Computed values

## Ag₂GaAl₃ (space group P2₁/m)
r2SCAN meta-GGA results
silver 4d density of states at the Fermi energy per eV per silver atom: 0.047
gallium 4s density of states at the Fermi energy per eV per gallium atom: 0.093
gallium 4p density of states at the Fermi energy per eV per gallium atom: 0.21
aluminum 3p density of states at the Fermi energy per eV per aluminum atom: 0.24

## Yb₂AlSbO₆ (space group I4/m)
r2SCAN meta-GGA results
enthalpy of formation: -2.70 eV per atom